Simulation summary

ZrTi4N5 (R-3m)
functional: GFN1-xTB (tight binding)
cell volume V (hexagonal axes): 279.9 Å³
number of atoms in the cell: 30
volume per atom: 9.329 Å³

Ca2PF (Pmmn)
functional: MS0
cell volume V: 172.8 Å³
number of formula units Z: 2

GeSi2S6 (I-42d)
functional: r²SCAN+rVV10
cell volume V (36 atoms): 800.3 Å³

B2 PuS
functional: SevenNet-l3i5 (machine-learned potential)
cell volume V: 43.46 Å³
number of formula units Z: 1